r²SCAN gives LaAg$_{10}$Al$_2$ in Fmmm a La 5d contribution to N(E$_F$) in states per eV per La atom of 1.34, a La 4f contribution to N(E$_F$) in states per eV per La atom of 0.098, an Ag 4d contribution to N(E$_F$) in states per eV per Ag atom of 0.057 and an Al 3p contribution to N(E$_F$) in states per eV per Al atom of 0.47.

r²SCAN gives CuAu$_8$Zn$_2$ in C2/m a L* of 87, an a* (CIELAB colour) of 6, a CIE b* of 18 and a C*$_{ab}$ of 19.

r²SCAN gives Ba$_2$CaBiO$_6$ in Fm$\bar{3}$m a mean Bader charge on barium atoms of 1.61 e, a mean Bader charge on calcium atoms of 1.57 e, a mean Bader charge on bismuth atoms of 2.62 e and a mean Bader charge on oxygen atoms of -1.23 e.

r²SCAN+rVV10 gives C$_{11}$H$_4$O$_3$S$_2$ in P2$_1$ an electron effective mass m$_n$* (density of states) of 2.5 m_e, a conduction band effective density of states N$_c$ at 300 K of 1e+20 per cm³, an energy separation between the two lowest conduction bands of 0.01 eV, a hole effective mass of 2.3 m_e, a hole DOS effective mass of 3.2 m_e and a valence band effective density of states N$_v$ at 300 K of 1.4e+20 per cm³.

r²SCAN+rVV10 gives Rb$_2$CdBr$_4$ in P2$_1$/m a 4p orbital population per Rb atom (occupied states) of 6.0, a band center ε_4p − E$_{VBM}$ of occupied Rb states of -9.26 eV, a 4d orbital population per Cd atom (occupied states) of 10, a band center ε_4d − E$_{VBM}$ of occupied Cd states of -7.08 eV, a 4p orbital population per Br atom (occupied states) of 5.7 and a band center ε_4p − E$_{VBM}$ of occupied Br states of -1.11 eV.

r²SCAN+rVV10 predicts that a film of β′-NbRu(111) on rhombohedral SrCN$_2$(01$\bar{1}$2) has a shortest interatomic distance across the interface of 2.15 angstrom.

r²SCAN gives PrNiGa in Pnma an interband ε$_2$ at 0.5 eV of 63, an interband ε$_2$ at 0.75 eV of 38, an interband ε$_2$ at 1 eV of 32, an interband ε$_2$ at 1.25 eV of 22, an interband ε$_2$ at 1.5 eV of 21 and an interband ε$_2$ at 2 eV of 21.

r²SCAN predicts that Ho$_4$FeGa$_{12}$ in Im$\bar{3}$m has an interband ε$_2$ at 3 eV of 17 and an interband ε$_2$ at 5 eV of 7.6.

r²SCAN predicts that HfSi$_2$O$_6$ in C2/c (at 600 K) has an upper cut-off frequency enclosing 50% of the integrated spectral thermal conductivity κ(ω) of 69 cm⁻¹ and an upper cut-off frequency enclosing 90% of the integrated spectral thermal conductivity κ(ω) of 358 cm⁻¹.

r²SCAN predicts that Cu2InGaO4 in P-3m1 has a dν/dP of the highest-wavenumber mode of 6.2 cm-1/GPa, a γ$_i$ of the highest-frequency mode of 1.19, a minimum mode Grüneisen parameter for frequencies at or above 50 cm-1 of -0.2 and a bulk modulus of elasticity of 143 GPa.

HSE predicts that GaAl$_2$N$_3$ in C2/m has an a-axis length of 12.61 angstrom, a lattice constant b of 2.894 angstrom, a c of 5.794 angstrom, a calculated density of 5.347 g/cm^3, an average nearest-neighbour interatomic distance of 2.025 angstrom and a ∠(a, c) of the conventional cell of 103.3 degrees.

r²SCAN+rVV10 predicts that K$_3$TaPoSe$_3$ in R3m has a ΔH$_f$ of -1.15 eV/atom.